DFT results

AuSn(0001) [P63/mmc]/RbO(011) [Immm]; r2SCAN+rVV10 with HSE06 band edges (remark: this method failed a lab check: a barrier's change between two metals on one substrate); electron barrier: 2.62 eV; hole barrier: 0.88 eV
Ga4Al12As15Te (I-43m, cubic), (110) surface; RPBE; adsorption energy of N by RPBE: -0.21 eV
Zn4SeS2Te (I-4, tetragonal); HSE06; calculated band gap: 2.49 eV
HgCrIO6 (P312, trigonal); r2SCAN; Curie Weiss temperature: -97 K
Pd12InSb3 (P4/mmm, tetragonal), antimony-121 Mössbauer spectra; r2SCAN; mean isomer shift against InSb: 0.47 mm/s
CsTe2O6 (R-3m), at 300 K; r2SCAN; median free path (heat carriers): 11 nm; median speed (heat carriers): 2.5 km/s; median lifetime (heat carriers): 4.4 ps
ZnTe; r2SCAN+rVV10; nearest neighbours (Zn–Te): 2.63 Å
rock-salt PbSe (Fm-3m); HSE06; calculated band gap: 0.77 eV [experiment: band gap 0.27 eV (approximate)]
Nb6RhAu (Pm-3); SevenNet-l3i5 (machine-learned potential); longitudinal speed of sound in a polycrystal: 5.075 km/s; transverse speed of sound in a polycrystal: 2.107 km/s; elastic Debye temperature: 272.2 K
GaCr(BO3)2 (R-3, rhombohedral); r2SCAN+U shifted to the HSE06 gap; onset of direct absorption at 1 per μm: 5.15 eV; calculated onset above band gap: 0.10 eV; onset of direct absorption at 10 per μm: 5.56 eV; direct absorption at 589 nm: 0.00 per μm; efficiency of an ideal solar cell 0.5 μm thick by direct absorption: 0.0 %
La2CuTiO6 (P21/c, monoclinic); r2SCAN; nearest neighbours (Ti–O): 1.94 Å; nearest neighbours (Cu–O): 1.95 Å; nearest neighbours (La–O): 2.41 Å
Cu2Cd0.667Mg0.333SiSe4 (Pmn21, orthorhombic), configurationally random alloy; r2SCAN; mean nearest neighbour distances (Cd–Se): 2.66 Å; mean nearest neighbour distances (Mg–Se): 2.60 Å
Ba2YbTaO6 (Fm-3m); HSE06; calculated band gap: 4.89 eV
amorphous Al0.71Na0.29Ox; r2SCAN (remark: a learned potential made the glass); static dielectric constant: 7.184
AlPTeSe3 (P1, triclinic); PBEsol+D3; formation energy: -0.26 eV per atom
SnAt2, nanosheet, 180°-twisted bilayer, At-on-Sn stacking; rVV10; calculated smallest direct gap: 1.421 eV
InSnSb (P63mc, hexagonal), +2.4% [0001] uniaxial strain; r2SCAN+D3(BJ); calculated band gap: 0.00 eV
NbSn2PtTe8 (P2/m, monoclinic); LDA; density of states within about 0.4 eV of the Fermi level: 0.598 states/eV per atom
TaPt2Cu (Pmmn, orthorhombic); r2SCAN; shear modulus: 93 GPa; Young's modulus: 249 GPa
FeGaF6 (R-3, rhombohedral); r2SCAN+U; highest phonon frequency: 661 cm-1; highest longitudinal phonon frequency at gamma: 661 cm-1; mean phonon frequency: 305 cm-1; Debye temperature of the mean phonon frequency: 585 K; widest phonon gap: 41 cm-1; zero point energy: 56.7 meV/atom
ordered GaAs0.875P0.125 (F-43m, cubic); r2SCAN (remark: signs depend on the cell's orientation); electrons' part of the Pockels coefficient (r41): 3.05 pm/V
SmPd2Pb (Pmma); PBEsol; formation energy: -0.68 eV per atom
Ti2CuZn (P4/mmm, tetragonal); r2SCAN; quadrupole coupling size (Cu): 0.701 MHz; highest NQR line (Cu): 0.350 MHz; field gradient Vzz (Zn): -1.59 ×10²¹ V/m²; field gradient's asymmetry (Zn): 0.00; quadrupole coupling size (Zn): 4.68 MHz; highest NQR line (Zn): 1.40 MHz
Sr3SiO5(100) [P4/ncc] on C(100) [Fd-3m]; r2SCAN+rVV10; work of separation: 0.384 J/m²; shortest distance across: 2.75 Å; interface dipole: -1.46 eV